First-principles data

At the r2SCAN level, Pt2CuSn [P4/mmm] shows an energy above the convex hull of 60 meV/atom, an atomisation energy per atom of 4.97 eV per atom, a D(E_F) of 0.29 per eV per atom, an unenhanced Sommerfeld coefficient γ of 2.72 mJ/(mol K²), a volumetric mass density of 15.28 g/cc and an E_form (SOC) of -0.309 eV per atom.
According to r2SCAN, Pd3Bi2 [#72] has an energy above the convex hull of 17 meV/atom, an atomisation energy per atom of 3.63 eV per atom, a D(E_F) of 0.35 per eV per atom, an unenhanced Sommerfeld coefficient γ of 4.20 mJ/(mol K²), a volumetric mass density of 11.87 g/cc and an E_form (SOC) of -0.206 eV per atom.